Simulation summary

Task: estimate the DFT-r2SCAN result for SnMn3B (Pm-3m, cubic).
Answer: conventional cell volume 72.45 Å³, number of formula units Z 1 and volume per atom 14.49 Å³

Task: estimate the DFT (LDA) result for MoTi (Pm-3m, cubic).
Answer: conventional cell volume 30.02 Å³ and number of formula units Z 1

Task: estimate the SevenNet-0 (machine-learned potential) result for Ca2SiF8 (C2/m, monoclinic).
Answer: conventional cell volume (22 atoms) 281.6 Å³

Task: estimate the MACE-MPA-0+D3(BJ) (machine-learned potential) result for Zn3S2Se (C222, orthorhombic).
Answer: conventional cell volume 224.0 Å³, number of atoms in the cell 12 and volume per atom 18.66 Å³

Q: What does SevenNet-l3i5 (machine-learned potential) give for Pb2ZrTiO6 (Fm-3m)?
A: The conventional cell volume (40 atoms) is 545.5 Å³.

Q: What does DFT-r2SCAN give for rocksalt SrS (Fm-3m, cubic)?
A: The conventional cell volume (8 atoms) is 221.1 Å³.

Q: What does DFT-r2SCAN give for BiZn2Rh5La2 (P4/mbm, tetragonal)?
A: The conventional cell volume is 364.0 Å³, the number of atoms in the cell is 20 and the volume per atom is 18.20 Å³.

Task: estimate the PET-OMat-S (machine-learned potential) result for Cu3GeN (Pm-3m, cubic).
Answer: conventional cell volume 63.30 Å³ and number of formula units Z 1

Q: What does DFT-r2SCAN give for FeNb3Zr2 (R-3m, rhombohedral)?
A: The conventional cell volume (hexagonal axes, 18 atoms) is 339.5 Å³.

Q: What does PET-OMat-S (machine-learned potential) give for MoNbSi4 (Cmmm, orthorhombic)?
A: The conventional cell volume (12 atoms) is 170.2 Å³ and the volume per atom is 14.18 Å³.

Q: What does MACE-MPA-0+D3(BJ) (machine-learned potential) give for Al2Ga2Te3S3 (Cm, monoclinic)?
A: The conventional cell volume is 479.1 Å³, the number of atoms in the cell is 20 and the volume per atom is 23.95 Å³.

Task: estimate the PET-OMAD-S (machine-learned potential) result for PtSc6S2 (P-62m, hexagonal).
Answer: conventional cell volume 165.8 Å³ and number of formula units Z 1

Task: estimate the HISS result for SnCdBa (Cmcm, orthorhombic).
Answer: conventional cell volume 412.3 Å³ and number of formula units Z 4

Q: What does DFT-PBEsol give for AuIrGe2 (Pmn21, orthorhombic)?
A: The conventional cell volume is 133.0 Å³, the number of atoms in the cell is 8 and the volume per atom is 16.62 Å³.

Q: What does DFT-r2SCAN give for ThHgF6 (P21/m, monoclinic)?
A: The conventional cell volume is 215.7 Å³ and the number of formula units Z is 2.

Q: What does PET-MAD-S 1.6 (machine-learned potential) give for MgZnIn4O8 (R3m)?
A: The conventional cell volume (hexagonal axes) is 528.9 Å³ and the number of atoms in the cell is 42.

Task: estimate the DFT-r2SCAN result for YRh2 (Fd-3m).
Answer: conventional cell volume (Z = 8) 421.7 Å³

Task: estimate the DFT-PBEsol result for Au3Lu2Ca (P4/mmm, tetragonal).
Answer: conventional cell volume 130.3 Å³ and number of atoms in the cell 6

Q: What does DFT-r2SCAN give for Ga8Ir3Tb3 (Immm, orthorhombic)?
A: The conventional cell volume is 502.3 Å³, the number of formula units Z is 2 and the volume per atom is 17.94 Å³.

Q: What does DFT-r2SCAN give for PbPd2Ho (Pmmn, orthorhombic)?
A: The conventional cell volume is 158.2 Å³ and the number of atoms in the cell is 8.

Task: estimate the SevenNet-l3i5 (machine-learned potential) result for AlZnScO4 (R3m, rhombohedral).
Answer: conventional cell volume (hexagonal axes, Z = 3) 233.7 Å³

Task: estimate the DFT-PBE result for Ni6FeV6 (R-3m, rhombohedral).
Answer: conventional cell volume (hexagonal axes) 465.7 Å³, number of formula units Z 3 and volume per atom 11.94 Å³

Task: estimate the DFT (LDA) result for InRh2Ti (P4/mmm, tetragonal).
Answer: conventional cell volume 59.85 Å³ and number of atoms in the cell 4

Task: estimate the MEAM (force field) result for Al2NiCo (Pmma, orthorhombic).
Answer: conventional cell volume (8 atoms) 94.86 Å³